| formula | symmetry | system | theory | remark | result |
|---|---|---|---|---|---|
| AgBGeO4 | I-4, No. 82 | - | DFT-PBEsol | - | median optical transition energy 9.548 eV |
| HfMoS3Te | P3m1 | - | DFT-PBEsol | doubtful: it includes the strain energy of another functional's geometry | formation energy -0.92 eV/atom |
| TaTi2Se6 | C2/m, No. 12 | - | r²SCAN+rVV10 | - | total DOS at the Fermi energy calculated with SOC 0.38 per eV per atom |
| Zr2Hf5Sc | Fmm2, No. 42 | - | DFT-r2SCAN | - | Zr quadrupolar coupling magnitude 23.4 MHz; highest nuclear quadrupole resonance frequency of zirconium 7.03 MHz |
| NiLaGe | I41md, No. 109 | - | DFT-PBEsol | without LO-TO splitting | ω_max(Γ) 248 cm^-1 |
| C7H14N2O4 | P-1, No. 2 | - | r²SCAN+rVV10 | - | energy separation between the two highest valence bands 0.00 eV |
| InPt2Mg2 | Immm, No. 71 | - | DFT-r2SCAN | metallic, and in good metals electrons carry most of the heat | B/G 2.64; longitudinal elastic wave velocity (vl) 4.04 km/s; shear sound velocity 2.03 km/s; vm 2.27 km/s; T_Debye 256 K; minimal lattice thermal conductivity (k_min) 0.65 W/m-K |
| Ag5IrY6 | Cmmm, No. 65 | - | DFT-r2SCAN | - | width of the hyperbolic frequency range 0.00 eV; absorptive part ε2 of the interband dielectric function averaged from 800 to 2500 nm 27 |
| Pd5InGe | P4/mmm | - | DFT-r2SCAN | metallic, and in good metals electrons carry most of the heat | electronic heat conductivity λe at 300 K by the Wiedemann–Franz–Lorenz law 99 W/m-K; B/G 2.88; longitudinal elastic wave velocity (vl) 4.70 km/s; shear sound velocity 2.29 km/s; vm 2.57 km/s; T_Debye 303 K; minimal lattice thermal conductivity (k_min) 0.81 W/m-K |
| SnLaCa2N | P4/mmm, No. 123 | - | DFT-r2SCAN | - | electronic density of states at the Fermi level N(EF) 0.025 per eV per atom |
| YbRbFr2F6 | Fm-3m, No. 225 | - | DFT-r2SCAN | - | Vzz at the F nucleus 0.65 ×10²¹ V/m²; F-site field-gradient asymmetry parameter 0.28 |
| ordered zinc-blende Si0.5Ge0.5 | - | interstitial boron diffusion, singly positive | DFT-r2SCAN | - | three-dimensional diffusion barrier 0.67 eV |